Calculated properties

Fdd2 Ba3P4(110) on P-4m2 AlInAs2(100) [zincblende (110)] by r2SCAN+rVV10 with HSE06 band edges → valence band lineup (film measured from the substrate) 0.44 eV, conduction band lineup (film measured from the substrate) 0.11 eV
Immm RbO(001) on Cc Cu2GeS3(010) by r2SCAN+rVV10 with HSE06 band edges → valence band lineup (film measured from the substrate) -0.221 eV, conduction band lineup (film measured from the substrate) 2.05 eV
Pbam Pb3O4(110) on Cmcm BaZnOS(110) by r2SCAN+rVV10 with HSE06 band edges → valence band lineup (film measured from the substrate) -0.42 eV, conduction band lineup (film measured from the substrate) -2.06 eV
Pnnm FeAs2(010) on Fm-3m SrO(100), fit 2 by r2SCAN+rVV10 with HSE06 band edges → valence band lineup (film measured from the substrate) 0.134 eV, conduction band lineup (film measured from the substrate) -3.32 eV
Pnma SrCaGe(100) on Fm-3m MgO(100) by r2SCAN+rVV10 with HSE06 band edges → valence band lineup (film measured from the substrate) 4.56 eV, conduction band lineup (film measured from the substrate) -1.28 eV
SrBi$_{2}$O$_{4}$ (100) covered by Mg$_{2}$Ge (110), lattice match 2 by r2SCAN+rVV10 with HSE06 band edges → valence band lineup (film measured from the substrate) 2.94 eV, conduction band lineup (film measured from the substrate) -0.168 eV
cubic LaAlO$_{3}$ (110) covered by InP (110) by r2SCAN+rVV10 with HSE06 band edges → valence band lineup (film measured from the substrate) 2.60 eV, conduction band lineup (film measured from the substrate) -0.888 eV
ZnSe (111)A covered by InSe (0001) (P6$_{3}$/mmc) by r2SCAN+rVV10 with HSE06 band edges → valence band lineup (film measured from the substrate) -0.66 eV, conduction band lineup (film measured from the substrate) -1.88 eV
tetragonal GeO$_{2}$ (110) covered by cubic ZrO$_{2}$ (110) by r2SCAN+rVV10 with HSE06 band edges → valence band lineup (film measured from the substrate) 0.645 eV, conduction band lineup (film measured from the substrate) 1.89 eV
InP (110) covered by RbHoSe$_{2}$ (10-14) by r2SCAN+rVV10 with HSE06 band edges (remark: 4f levels left out) → valence band lineup (film measured from the substrate) -0.146 eV, conduction band lineup (film measured from the substrate) 1.04 eV
F-43m CdTe(110) on P-3m1 HfSe2(0001) by r2SCAN+rVV10 with HSE06 band edges → valence band lineup (film measured from the substrate) 0.373 eV, conduction band lineup (film measured from the substrate) 0.666 eV
Mg$_{3}$Sb$_{2}$ (10-11) covered by BeO (10-10) by r2SCAN+rVV10 with HSE06 band edges → valence band lineup (film measured from the substrate) -4.97 eV, conduction band lineup (film measured from the substrate) 4.11 eV
CaSb$_{2}$O$_{6}$ (10-12) covered by Na$_{3}$Sb (10-11) by r2SCAN+rVV10 with HSE06 band edges → valence band lineup (film measured from the substrate) 4.54 eV, conduction band lineup (film measured from the substrate) 0.63 eV
F-43m InP(110) on I-42d CuAlTe2(110), fit 3 by hybrid DFT (HSE06) (remark: this method missed its lab check) → valence band lineup (film measured from the substrate) -0.46 eV, conduction band lineup (film measured from the substrate) -1.18 eV
I-43m Li3NbO4(100) on R-3m KPrS2(10-14) by r2SCAN+rVV10 with HSE06 band edges (remark: 4f levels left out) → valence band lineup (film measured from the substrate) -2.18 eV, conduction band lineup (film measured from the substrate) 0.23 eV
ilmenite-type CaSnO$_{3}$ (0001) covered by YScO$_{3}$ (110) by r2SCAN+rVV10 with HSE06 band edges → valence band lineup (film measured from the substrate) 0.69 eV, conduction band lineup (film measured from the substrate) 2.19 eV